WZnF6 (R-3) was studied in PET-OMat-S (machine-learned potential), where its cell volume (hexagonal axes, Z = 3) equals 356.7 Å³ and its volume per atom equals 14.86 Å³.